When MgAg2PbS4 (P-42m) is calculated with LDA, the N(E) within ~0.2 eV of EF is 0.210 states/eV per atom.
When rhombohedral TaNiSi4 (R-3m, No. 166) is calculated with WC, the N(E) within ~0.2 eV of EF is 0.448 states/eV per atom.
We ran r²SCAN on trigonal SrScAg2Ga2 (P-3m1, No. 164) and found that its N(E) within ~0.2 eV of EF is 0.466 states/eV per atom, its Hill shear modulus is 35.47 GPa, its Young's modulus E in the Hill approximation is 89.42 GPa, its second-order elastic constant C11 is 148.5 GPa, its second-order elastic constant C12 is 52.77 GPa and its second-order elastic constant C13 is 22.74 GPa.
When tetragonal LaAgAuGa2 (P4/nmm, No. 129) is calculated with r²SCAN+rVV10, the N(E) within ~0.2 eV of EF is 0.528 states/eV per atom.
When hexagonal Sc3Sn (P6_3/mmc, No. 194) is calculated with PBEsol, the N(E) within ~0.2 eV of EF is 1.797 states/eV per atom.
When tetragonal PbTe3 (P4/mmm, No. 123) is calculated with PBEsol (remark: doubtful: the k-mesh, or the interpolation on it, may be too coarse), the N(E) within ~0.2 eV of EF is 0.428 states/eV per atom and the mean magnitude of the group velocity on the Fermi surface is 10.79 10⁵ m/s.
When tetragonal Pt2Pd3 (I4/mmm, No. 139) is calculated with PBEsol, the N(E) within ~0.2 eV of EF is 1.897 states/eV per atom, the Hill shear modulus is 62.76 GPa, the Young's modulus E in the Hill approximation is 173.1 GPa, the second-order elastic constant C11 is 351.9 GPa, the second-order elastic constant C12 is 162.8 GPa and the second-order elastic constant C13 is 208.2 GPa.
We ran r²SCAN on hexagonal MgNiP (P-6m2, No. 187) and found that its N(E) within ~0.2 eV of EF is 0.384 states/eV per atom, its mean magnitude of the group velocity on the Fermi surface is 7.216 10⁵ m/s, its Drude plasma energy ħω_p averaged over directions is 6.205 eV, its ħω_p,ab is 6.851 eV, its Drude ħω_p (c-axis component) is 4.649 eV and its bulk resistivity × MFP, directional mean is 9.911 10⁻¹⁶ Ω m².
When cubic VRu3 (Pm-3m, No. 221) is calculated with PBEsol, the N(E) within ~0.2 eV of EF is 1.165 states/eV per atom, the mean magnitude of the group velocity on the Fermi surface is 4.444 10⁵ m/s, the Hill shear modulus is 152.6 GPa, the Young's modulus E in the Hill approximation is 392.2 GPa, the second-order elastic constant C11 is 439.9 GPa and the second-order elastic constant C12 is 236.5 GPa.
When tetragonal Li8Si (I4/mmm, No. 139) is calculated with WC, the N(E) within ~0.2 eV of EF is 0.318 states/eV per atom.
When Sr2Zn2GeSn (P-6m2) is calculated with PBEsol+SOC, the N(E) within ~0.2 eV of EF is 0.288 states/eV per atom.
When hexagonal ordered W0.75Mo0.25N (P-6m2, No. 187) is calculated with LDA, the N(E) within ~0.2 eV of EF is 0.492 states/eV per atom.
When cubic ZrCu2Ga (Fm-3m, No. 225) is calculated with PBEsol, the N(E) within ~0.2 eV of EF is 0.294 states/eV per atom, the mean magnitude of the group velocity on the Fermi surface is 7.504 10⁵ m/s, the Hill shear modulus is 41.12 GPa, the Young's modulus E in the Hill approximation is 112.7 GPa, the second-order elastic constant C11 is 177.1 GPa and the second-order elastic constant C12 is 127.9 GPa.
We ran LDA (VWN) on orthorhombic La2RuP (Amm2, No. 38) and found that its N(E) within ~0.2 eV of EF is 0.824 states/eV per atom and its mean magnitude of the group velocity on the Fermi surface is 2.793 10⁵ m/s.
When the (10-10) surface of MnIr3Al2 (P-3m1) (11.0 Å film) is calculated with PBEsol, the N(E) within ~0.2 eV of EF is 0.568 states/eV per atom, the spin polarization near the Fermi level is 20.18 % and the largest atomic spin magnetic moment is 3.271 μB.
When orthorhombic HfTi2N2 (Immm, No. 71) is calculated with LDA, the N(E) within ~0.2 eV of EF is 0.399 states/eV per atom.
When orthorhombic MoAl2Cu (Pmmm, No. 47) is calculated with WC, the N(E) within ~0.2 eV of EF is 0.545 states/eV per atom and the mean magnitude of the group velocity on the Fermi surface is 5.108 10⁵ m/s.
When B5N4Sb (Imm2) (on the lattice of B5N4As) is calculated with HSE06, the N(E) within ~0.2 eV of EF is 0.071 states/eV per atom.
When rhombohedral AuBiTe2 (R-3m, No. 166) is calculated with HSE12, the N(E) within ~0.2 eV of EF is 0.220 states/eV per atom and the mean magnitude of the group velocity on the Fermi surface is 8.474 10⁵ m/s.
We ran r²SCAN on TaZnAl2 (I-4m2) and found that its N(E) within ~0.2 eV of EF is 0.318 states/eV per atom, its mean magnitude of the group velocity on the Fermi surface is 5.874 10⁵ m/s, its Hill shear modulus is 92.09 GPa, its Young's modulus E in the Hill approximation is 226.0 GPa, its ΔE (vs. I4/mmm phase) is 6.63 meV per atom and its ν_VRH is 0.227.
When tetragonal CeCoNiAs2 (P4/nmm, No. 129) (-3.6% uniaxial strain along [110]) is calculated with r²SCAN, the N(E) within ~0.2 eV of EF is 0.667 states/eV per atom, the energy difference ΔE with respect to the unstrained lattice is 9.651 meV per atom and the stress along the uniaxial loading direction (positive for tension) is -5.322 GPa.
We ran PBEsol on the (010) surface of CoSn4 (Ccce) (11.5 Å film) (remark: doubtful) and found that its N(E) within ~0.2 eV of EF is 0.477 states/eV per atom.
When tetragonal Fe6Co2PdNi (P4mm, No. 99) is calculated with HSE06, the N(E) within ~0.2 eV of EF is 0.241 states/eV per atom, the spin polarization near the Fermi level is -11.51 % and the largest atomic spin magnetic moment is 3.505 μB.
We ran r²SCAN+SOC on SrIr2In2 (I4/mmm) and found that its N(E) within ~0.2 eV of EF is 0.432 states/eV per atom.